Computed values

Ca2CoGa3 (P63/mmc, No. 194) by r2SCAN + SOC => orbital moments (spins along c, Co) 0.091 μB, orbital moments (spins along [120], Co) 0.083 μB
Cl4KNa2Tl (P2/m, No. 10) by r2SCAN+rVV10 => volume 26 Å³ per atom
Pd5SbSi (P4/mmm, No. 123) by DFT-r2SCAN => formation energy -0.5 eV per atom
β-K2SO4-type K2O4Se by r2SCAN shifted to the HSE06 gap => refractive index at long wavelengths 1.60, electronic permittivity 2.55, refractive index at 589 nm 1.61, birefringence at long wavelengths 0.015, birefringence at 589 nm 0.015, Abbe number 60; vs lab value: refractive index 1.5352 (at 589 nm, least principal value)